With DFT-r2SCAN, we obtain for SnWTi<sub>2</sub> (P4/mmm, #123) a permittivity at 633 nm (ε1) of 5.4 and a permittivity at 633 nm (ε2) of 28.

With DFT-r2SCAN, we obtain for Hf<sub>3</sub>C<sub>2</sub>N (Immm, #71) a states at Fermi level with spin-orbit coupling of 0.18 per eV per atom and a cohesive energy with spin-orbit coupling of 7.77 eV/atom.

Calculations on HfRuIr6 (P4/mmm) with DFT-r2SCAN yield a resistivity times mean free path along worst axis of 8.17 ×10⁻¹⁶ Ω m².

With DFT-r2SCAN, we obtain for AlFe<sub>8</sub>V<sub>3</sub> (P3m1, #156) a magnetisation of 0.88 T and a spin polarisation at Fermi level of -50 %.

With DFT-r2SCAN, we obtain for the (0001) surface of Cu4TeSe (P3m1) a surface energy of 0.06 J/m².

Calculations on Co6Al5Ge (Cmmm) with DFT-r2SCAN yield a plasma frequency of 4.10 eV, a rms Fermi velocity of 5.69 ×10⁵ m/s, a resistivity times mean free path of 17.5 ×10⁻¹⁶ Ω m², a lowest plasma frequency of 3.88 eV, a highest plasma frequency of 4.43 eV and a resistivity times mean free path along best axis of 14.5 ×10⁻¹⁶ Ω m².

Calculations on Hg<sub>3</sub>Ca<sub>4</sub>Sb (I4/mmm, #139) with DFT-r2SCAN yield a resistivity times mean free path along worst axis of 30.9 ×10⁻¹⁶ Ω m².

Calculations on ordered Mg<sub>0.25</sub>Hg<sub>0.75</sub>S<sub>0.5</sub>Te<sub>0.5</sub> (Amm2, #38) with DFT-PBEsol yield a lowest optical phonon at the zone centre (negative if imaginary) of 13.60 cm⁻¹.

Calculations on Sn<sub>3</sub>S<sub>5</sub>Te (P3m1, #156) with optB88-vdW yield a density of states within about 0.2 eV of the Fermi level of 0.215 states/eV per atom.

With HSE06 + spin-orbit coupling, we obtain for valence-band holes in orthorhombic BaTiOF4 (Pbcm) a Seebeck coefficient at 600 K (doping 1e+18 per cm³) of 748 μV/K, a Seebeck coefficient at 600 K (doping 1e+19 per cm³) of 550 μV/K, a Seebeck coefficient at 600 K (doping 1e+20 per cm³) of 351 μV/K and a Seebeck coefficient at 600 K (doping 1e+21 per cm³) of 149 μV/K.

Calculations on MoZr<sub>4</sub>Ge<sub>3</sub> (I4/mcm, #140) with DFT-PBEsol (remark: without LO-TO splitting) yield a top optical phonon of 272 cm⁻¹.

Calculations on Sn<sub>2</sub>InI<sub>5</sub> (I4/mcm, #140) with r2SCAN+rVV10 yield a bulk modulus of 16 GPa.